- HfSiO4 [I41/amd]: PBE0 volume of the unit cell 258.7 Å³, number of formula units Z 4
- alpha-B2O3 [P3121]: r2SCAN meta-GGA cell volume V 137.4 Å³, number of atoms in the cell 15, volume per atom 9.160 Å³
- In2WO4 [Fd-3m]: DFT (PBE) volume of the conventional unit cell (Z = 8) 1085 Å³
- double perovskite Ba2MnMoO6 [Fm-3m]: PET-OMat-S (machine-learned potential) volume of the conventional unit cell 569.5 Å³, number of formula units Z 4, volume per atom 14.24 Å³
- Pt4Pd [R-3m]: PET-OMAD-S (machine-learned potential) unit-cell volume (hexagonal axes, 15 atoms) 223.3 Å³
- pyrite-type ZnSe2 [Pa-3]: revPBE+D3(BJ) cell volume 240.4 Å³, number of atoms in the cell 12
- TiPd8Sn2 [C2/m]: r2SCAN meta-GGA unit-cell volume 351.3 Å³, number of formula units Z 2
- CeTmS3 [P21/m]: r2SCAN meta-GGA unit cell volume 916.4 Å³, number of formula units Z 8, volume per atom 22.91 Å³
- La2InTe [Fm-3m]: r2SCAN meta-GGA unit-cell volume (Z = 4) 503.2 Å³
- Ta2MoN3 [P-6]: DFT (PBEsol) unit cell volume 66.16 Å³, number of atoms in the cell 6
- Mg2AgGaS4 [I-42m]: r2SCAN meta-GGA cell volume (16 atoms) 352.5 Å³
- MgBe2Se3 [Imm2]: r2SCAN+rVV10 unit cell volume 236.8 Å³, number of atoms in the cell 12, volume per atom 19.73 Å³
- MgMnSeTe [Pm]: DFT (PBEsol) cell volume V (Z = 1) 87.79 Å³
- CuSnBiTe3 [P21/m]: r2SCAN meta-GGA conventional cell volume (Z = 2) 383.7 Å³
- B2PAs [P-4m2]: GFN1-xTB (tight binding) unit cell volume (4 atoms) 50.13 Å³
- CaLaPt2Ni6B2 [P6/mmm]: r2SCAN meta-GGA cell volume 161.9 Å³, number of formula units Z 1, volume per atom 13.49 Å³